Simulation summary

Compound; Symmetry; Functional; Plasma energy [eV]; Square root of the mean-square Fermi velocity [×10⁵ m/s]; ρ0λ product [×10⁻¹⁶ Ω m²]; ωp,min [eV]; Largest principal plasma frequency [eV]; Resistivity × MFP along the best axis [×10⁻¹⁶ Ω m²]
LaZn9Ga3; C2/m; r²SCAN; 5.29; 8.70; 16.5; 4.49; 6.38; 12.2
ScRuAl; I4mm; r²SCAN; 0.52; 2.03; 404; 0.44; 0.64; 304